Simulation summary

## Zr2CSe MAX phase(10-12) surface
PBEsol results
surface energy: 1.99 J/m^2

## Co2GaGe(110) surface (Fm-3m, #225), 6.1 Å film
r2SCAN results
remark: doubtful: it includes the strain energy of another functional's geometry
surface energy: 1.25 J/m^2

## BaBi2O6(11-22) surface (P-31m, #162)
r2SCAN+rVV10 results
surface energy: 0.91 J/m^2

## ErIr2Pt (P4/mmm), (221) surface
PBEsol results
surface energy: 2.02 J/m^2

## scottyite (BaCu2Si2O7), (001) facet, terminated by 2 O over 2 Cu
r2SCAN results
surface energy: 1.05 J/m^2

## SiPF7(111) surface (P213, #198)
r2SCAN+rVV10 results
surface energy: 0.11 J/m^2

## In2Al2N3P(11-20) surface (P3m1, #156), 8.5 Å film
SevenNet-l3i5 (machine-learned potential) results
surface energy: 0.45 J/m^2

## SrZr2O5(011) surface (Pnma, #62)
r2SCAN results
surface energy: 0.93 J/m^2

## kesterite Ag2ZnSiSe4(121) surface
r2SCAN+rVV10 results
surface energy: 0.52 J/m^2

## Ru5RhPt2(11-20) surface (P3m1, #156), 6.8 Å film
PET-OMAD-S (machine-learned potential) results
surface energy: 3.05 J/m^2

## Hf2CoGe2(100) surface (P4/mbm, #127), 12.4 Å film
LDA results
remark: doubtful: it includes the strain energy of another functional's geometry
surface energy: 2.12 J/m^2

## LiCu2SbS4(112) surface (I-42m, #121)
r2SCAN results
remark: may be polar
surface energy: 0.42 J/m^2

## HfB12 (Fm-3m), (001) surface, 3.7 Å film
TM results
surface energy: 4.04 J/m^2

## Ru2GeP(011) surface (P21/m, #11)
r2SCAN results
surface energy: 1.74 J/m^2

## SrAlIO6 (P312), (10-12) surface
r2SCAN results
remark: may be polar
surface energy: 1.23 J/m^2

## layered perovskite Ca3Ti2O7(100) surface
r2SCAN results
surface energy: 0.92 J/m^2